{"compound": "Hf3FeAl4", "space_group": "P4/mmm", "method": "MS-B86bl", "cell volume [Å³]": 134.2, "number of atoms in the cell": 8}
{"compound": "PbPd7P2", "space_group": "I4/mmm, no. 139", "method": "DFT (PBEsol)", "cell volume (20 atoms) [Å³]": 310.6}
{"compound": "MgK2GeO4", "space_group": "Pca21, no. 29", "method": "hybrid DFT (HSE06)", "cell volume (64 atoms) [Å³]": 996.5}
{"compound": "SnW3S6Se2", "space_group": "P3m1, no. 156", "method": "HSE06+D3(BJ)", "cell volume [Å³]": 219.8, "number of formula units Z": 1}
{"compound": "rock-salt zinc monosulfide", "method": "BEEF-vdW", "cell volume [Å³]": 135.7, "number of atoms in the cell": 8}
{"compound": "Cu4Br3Cl", "space_group": "P-43m, no. 215", "method": "GFN1-xTB (tight binding)", "cell volume (8 atoms) [Å³]": 188.1, "volume per atom [Å³]": 23.51}
{"compound": "ZrSc6N7", "space_group": "I4/mmm, no. 139", "method": "DFT (r2SCAN)", "cell volume (28 atoms) [Å³]": 321.2}
{"compound": "PdRh2Hf", "space_group": "P4/mmm, no. 123", "method": "WC", "cell volume [Å³]": 60.44, "number of atoms in the cell": 4}
{"compound": "AlCoMo", "space_group": "F-43m, no. 216", "method": "DFT (r2SCAN)", "cell volume [Å³]": 175.8, "number of atoms in the cell": 12}
{"compound": "PuLiNaBr6", "space_group": "P-31c, no. 163", "method": "r²SCAN+U", "cell volume [Å³]": 557.1, "number of atoms in the cell": 18}
{"compound": "WHfS3Se", "space_group": "P3m1", "method": "DFT (LDA)", "cell volume [Å³]": 116.1, "number of formula units Z": 1, "volume per atom [Å³]": 19.35}
{"compound": "WNbHf2O8", "space_group": "P1, no. 1", "method": "PET-MAD-S 1.6 (machine-learned potential)", "cell volume [Å³]": 132.5, "number of formula units Z": 1}
{"compound": "ZnFe3", "space_group": "R-3m, no. 166", "method": "hybrid DFT (HSE06)", "cell volume (hexagonal axes) [Å³]": 155.7, "number of formula units Z": 3}
{"compound": "CeThN3", "space_group": "R-3m", "method": "DFT (r2SCAN)", "cell volume (hexagonal axes) [Å³]": 472.5, "number of atoms in the cell": 30, "volume per atom [Å³]": 15.75}
{"compound": "Zn4LaCa", "space_group": "F-43m, no. 216", "method": "N12", "cell volume (24 atoms) [Å³]": 488.1}
{"compound": "CdPbSTe", "space_group": "Cm, no. 8", "method": "DFT (PBE)", "cell volume [Å³]": 221.4, "number of formula units Z": 2, "volume per atom [Å³]": 27.68}
{"compound": "hexagonal YFO", "space_group": "P63/mmc, no. 194", "method": "r²SCAN+U", "cell volume (Z = 2) [Å³]": 126.2}
{"compound": "NiK2As2", "space_group": "Cmcm, no. 63", "method": "DFT (PBE)", "cell volume (Z = 4) [Å³]": 547.1, "volume per atom [Å³]": 27.36}
{"compound": "Sc3GeN", "space_group": "P4/mbm", "method": "MACE-MPA-0 (machine-learned potential)", "cell volume [Å³]": 165.6, "number of atoms in the cell": 10}
{"compound": "Co9NbTa2", "space_group": "P-3m1, no. 164", "method": "DFT (PBE)", "cell volume [Å³]": 144.5, "number of formula units Z": 1, "volume per atom [Å³]": 12.04}
{"compound": "SnGa4Sb2Se", "space_group": "I-42m, no. 121", "method": "DFT (r2SCAN)", "cell volume (16 atoms) [Å³]": 446.2}
{"compound": "LuTaO4 (lutetium orthotantalate)", "space_group": "P-4m2, no. 115", "method": "MACE-MPA-0 (machine-learned potential)", "cell volume [Å³]": 66.97, "number of formula units Z": 1}
{"compound": "Pt2AgZn2", "space_group": "P4/mbm", "method": "PET-MAD-S 1.6 (machine-learned potential)", "cell volume [Å³]": 155.4, "number of atoms in the cell": 10, "volume per atom [Å³]": 15.54}
{"compound": "Ti3La4O12", "space_group": "R-3, no. 148", "method": "DFT (PBEsol)", "cell volume (hexagonal axes, Z = 3) [Å³]": 687.4}